1. magnesium zinc selenide (Mg3Zn4Se7) [R3, #146]: PBEsol mean electron mass 0.13 electron masses
2. C18H12Br2S4 [P21/c, #14]: r²SCAN+rVV10 mean electron mass 2.40 electron masses
3. BaP2O4H4 [Ccce, #68], uniaxially strained by -0.5% along [001]: MS-B86bl mean electron mass 0.74 electron masses
4. tungsten molybdenum selenide (W2MoSe6) [P-6m2, #187], (0001) biaxial strain, ε = +0.75%: GFN1-xTB (tight binding) (remark: doubtful: it relaxed to a cell whose proportions differ from the given one's by over 8%) mean electron mass 1.01 electron masses
5. potassium strontium chloride (K3Sr2Cl7) [I4/mmm, #139]: r²SCAN+rVV10 mean electron mass 0.51 electron masses
6. CH4N2Se [P21212, #18]: HSE12s+SOC mean electron mass 1.18 electron masses
7. tin antimonide (Sn3Sb4) [P-43m, #215]: r²SCAN+rVV10 mean electron mass 0.25 electron masses
8. Ga2Al4Sb3As3 [Pmm2, #25]: LDA mean electron mass 0.15 electron masses
9. calcium zirconate (CaZrO3) [R-3, #148]: LDA mean electron mass 1.88 electron masses
10. AlGeSe3 [P-31m]: r²SCAN+rVV10 mean electron mass 0.18 electron masses
11. C14H14AgN5O3 [P2/c]: r²SCAN+rVV10 mean electron mass 5.20 electron masses
12. pentabismuth heptaoxide nitrate (Bi5O7(NO3)) [P21/c, #14]: r2SCAN mean electron mass 4.20 electron masses